* TlMgRu2O8 (C2/m): DFT-r2SCAN Ru local moment 0.59 μ_B
* La₂FeIr₂ (Immm, No. 71): DFT-r2SCAN electric field gradient V_zz at La 8.30 ×10²¹ V/m², EFG asymmetry parameter η at the La site 0.66, modulus of the lanthanum nuclear quadrupole coupling e²Qq/h 41.3 MHz, highest ν_NQR(La) 8.45 MHz, electric field gradient V_zz at Fe -5.19 ×10²¹ V/m², EFG asymmetry parameter η at the Fe site 0.86
* AuIn3Sn2S8 (R3m): DFT-r2SCAN density of states at the Fermi energy including spin-orbit interaction 0.06 per eV per atom
* Ru2In3Pb (Pmna): HSE03+SOC (remark: doubtful: it includes the strain energy of another functional's geometry) energy relative to the ordered Fmmm structure 4.960 meV/atom
* Hf₇Al₂C₅ (R3̄m, No. 166), (011̄5) facet: DFT-r2SCAN γ_surf 2.26 J/m^2
* Rb₂YBiSe₄ (P2/m, No. 10), at T = 300 K: r2SCAN+rVV10 phonon frequency below which 50% of the heat is carried for a grain size of 100 nm 48 1/cm, phonon frequency below which 90% of the heat is carried for a grain size of 100 nm 115 1/cm
* MgTa₂O₆ (Pbcn, No. 60), Ti-for-Ta substitution, in the growth limit that most favours this defect: r2SCAN with HSE06 band edges defect formation enthalpy with the Fermi energy at midgap 0.16 eV
* luzonite-type Ga₃AlAs₄, vacant Ga site, in the growth limit that most favours this defect: r2SCAN with HSE06 band edges (remark: further charges may be stable) defect formation enthalpy with the Fermi energy at midgap 2.38 eV
* Ge₂WO₅ (P2₁/c, No. 14): a photodiode's simulation (drift-diffusion, with HSE06's gap and AMSET on r2SCAN's bands) bandwidth (BW) as a photodiode 0.13 GHz, bandwidth-efficiency product 0.13 GHz, saturation photocurrent per unit area 11.9 A/cm², photodiode quantum efficiency (QE) at 248 nm 100 %
* LaNiCuSn₂ (P4/nmm, No. 129): DFT-r2SCAN wavelength of the dip in R(λ) 460 nm, reflectance at the dip 41 %
* Ca₄SnS₅ (I4, No. 79), at T = 600 K: DFT-r2SCAN κ_L,a 2.2 W m⁻¹ K⁻¹, phonon thermal conductivity along b 2.2 W m⁻¹ K⁻¹, lattice thermal conductivity along the c axis 2.7 W m⁻¹ K⁻¹
* Mg3ZnS2Te2 (Pmm2): DFT (LDA) conduction-band effective mass 0.19 m0
* Ba₃Pu₂MoO₉ (Pc, No. 7): r2SCAN+U average Bader volume of Ba 23.4 Å^3, average Bader volume of Pu 15.5 Å^3, average Bader volume of Mo 10.6 Å^3, average Bader volume of O 14.0 Å^3
* GeSiO₄ (P3₁21, No. 152), (011̄1) facet, outermost layer a half layer of GeO₂, subsurface GeO₂ and Si, from the bulk band edges: DFT-HSE06 surface ionization potential (IP) 9.52 eV
* cubic CsSnBr3 (Pm-3m): DFT-HSE06 electronic dielectric constant 6.12, real part of the refractive index 2.47, refractive index anisotropy (Δn) 0.000, below-bandgap Fresnel reflectance 0.180, electronic polarizability α_e 29.0 Å³ per formula unit
* Ca₂Ag₃RuO₆ (C2/m, No. 12): DFT-r2SCAN second-order elastic constant C11 147 GPa, second-order elastic constant C12 56.3 GPa, second-order elastic constant C13 74.9 GPa, second-order elastic constant C22 135 GPa, second-order elastic constant C23 66.6 GPa, second-order elastic constant C33 309 GPa
* ScV₂ (P6/mmm, No. 191), under biaxial strain of +1% in the (0001) plane: DFT-r2SCAN lattice parameter along the a axis 4.566 angstrom, unit cell dimension c 2.755 angstrom, density ρ 4.901 g/cm3, mean nearest-neighbour distance 2.676 angstrom, shortest bond length from V to its first coordination sphere 2.636 angstrom, maximum first-shell V–neighbour separation r_max 2.975 angstrom
* cubic ZnTe(110)/orthorhombic BiInO₃(010) interface: r2SCAN+rVV10 with HSE06 band edges barrier height for holes going from ZnTe to BiInO₃ 1.64 eV
* Sr₂Pt₅Ag₅ (Pmmm, No. 47): DFT-r2SCAN Sr 4d projected DOS at the Fermi level (states/eV per Sr atom) 0.12, Pt 5d projected DOS at the Fermi level (states/eV per Pt atom) 0.41, Ag 4d projected DOS at the Fermi level (states/eV per Ag atom) 0.042
* ScTiCoPd5 (P4/mmm), double counting: fixed, bands: r2scan, kelvin: 600: r2SCAN+DMFT at 600 K with a fixed double counting, paramagnetic PM-state E_gap (DMFT) 0.0 eV
* MgZnO2 (Pmc21), Li on Zn's site: r2SCAN with HSE06 band edges (remark: further charges may be stable) acceptor ionization energy (0/1-) 1.21 eV, trap depth E_c − E_t (0/1-) 2.65 eV
* Li₃NdSb₂ (P3̄m1, No. 164), mobile holes (h⁺): r2SCAN+SOC (remark: The undoped crystal's own electrons and holes change the coefficient by 10 μV/K or more up to 10¹⁹ per cm³ at 300 K, up to 10²⁰ at 600 K and up to 10²⁰ at 900 K, and the second set's often at heavier doping and lower temperature too. Those values, of which some even have their sign reversed, hang on the overlap, and on giving electrons and holes the same relaxation time. r2SCAN can close a real gap. In the DFT code and without spin-orbit coupling, HSE06 gives these bands a gap of 0.07 eV) maximum power factor divided by relaxation time at room temperature 3.0 ×10¹⁰ W/(m K² s), maximum power factor divided by relaxation time at 600 K 12 ×10¹⁰ W/(m K² s), maximum power factor divided by relaxation time at 900 K 27 ×10¹⁰ W/(m K² s)
* Cs₂LiPS₄ (P1̄, No. 2): r2SCAN+SOC spin splitting of the valence band 0.00 meV, coefficient α of the SOC-induced valence-band spin splitting 0.00 eV Å, spin-orbit-induced spin splitting in the conduction band 0.00 meV, conduction-band spin-splitting coefficient α 0.00 eV Å
* GaNbO₄ (C2/m, No. 12), under biaxial strain of -1.5% in the (001) plane: DFT-r2SCAN E(ε) − E(0) 6.508 meV/atom, direction-averaged in-plane stress σ_ip (positive for tension) -5.671 GPa
* Ti₃MoAl₂ (P4/mmm, No. 123): PET-OMat-S (machine-learned potential) stiffness matrix element C44 71.79 GPa, Poisson's ratio ν_H in the Hill approximation 0.310, longitudinal sound speed in the polycrystalline material 6.214 km s⁻¹, transverse sound velocity v_t of the polycrystalline aggregate 3.262 km s⁻¹, Debye temperature Θ_D from the average sound velocity 429.1 K
* La2Ni4SnAs3 (P-4m2), 119Sn Mössbauer spectrum: DFT-r2SCAN δ_IS (Sn, rel. to CaSnO₃ or SnO₂) 1.95 mm/s, Sn quadrupole splitting 1.86 mm/s, electric field gradient V_zz at Sn -22.4 ×10²¹ V/m², EFG asymmetry parameter η at the Sn site 0.00
* Lu₂S₂Te (P3̄m1, No. 164): DFT-PBEsol (remark: doubtful: two programs disagree under PBEsol) lattice thermal conductivity κ_L along c at room temperature 2.496 W m⁻¹ K⁻¹
* Er6Cu16Al7 (Fm-3m): DFT-r2SCAN temperature coefficient of resistivity at room temperature 0.36 % per K, resistivity ρ at T = 77 K 9.8 μΩ-cm, 8 nm wire resistivity at room temperature along the best of three axes 94 μΩ-cm, 300 K current-weighted mean free path of conduction electrons 5.6 nm, Drude relaxation time at room temperature 15 fs, electronic thermal conductivity from the Wiedemann–Franz law at room temperature 13 W m⁻¹ K⁻¹
* V5Fe (P4/mmm): DFT-PBEsol stiffness matrix element C33 337.7 GPa, stiffness matrix element C44 56.74 GPa, Poisson's ratio ν_H in the Hill approximation 0.363, longitudinal sound speed in the polycrystalline material 6.619 km s⁻¹, transverse sound velocity v_t of the polycrystalline aggregate 3.072 km s⁻¹, Debye temperature Θ_D from the average sound velocity 446.0 K
* C6H4AgN3O3 (P21/c): r2SCAN+rVV10 energy above the convex hull 514 meV/atom, atomisation energy per atom 4.83 eV per atom, density ρ 2.43 g/cm3
* SnWO₅ (P2₁/c, No. 14): r2SCAN+rVV10 V/N 11.7 A^3/atom
* KBeH₃ (P2₁/c, No. 14): DFT-HSE06 computed E_g^dir 5.48 eV, computed band gap including spin-orbit coupling 5.31 eV